Hf4CoAuP2 (space group Pm) by r²SCAN → energy above hull 89 meV/atom, cohesive energy 5.95 eV/atom, states at Fermi level 0.38 per eV per atom, unenhanced Sommerfeld coefficient 7.20 mJ/(mol K²), density 12.45 g/cm³, formation energy with spin-orbit coupling -0.917 eV/atom
trigonal V3NbC2As2 (space group P3m1, #156) by r²SCAN → energy above hull 41 meV/atom, cohesive energy 5.81 eV/atom, states at Fermi level 0.51 per eV per atom, unenhanced Sommerfeld coefficient 9.52 mJ/(mol K²), density 7.00 g/cm³
SnSiP (space group Cmcm) by r²SCAN+rVV10 → energy above hull 74 meV/atom, cohesive energy 3.98 eV/atom, states at Fermi level 0.16 per eV per atom, unenhanced Sommerfeld coefficient 1.14 mJ/(mol K²), density 4.33 g/cm³, formation energy with spin-orbit coupling -0.038 eV/atom
LiIrGe (space group P4/nmm) by r²SCAN → energy above hull 0.0 meV/atom, cohesive energy 4.70 eV/atom, states at Fermi level 0.21 per eV per atom, unenhanced Sommerfeld coefficient 1.50 mJ/(mol K²), density 8.98 g/cm³, formation energy with spin-orbit coupling -0.492 eV/atom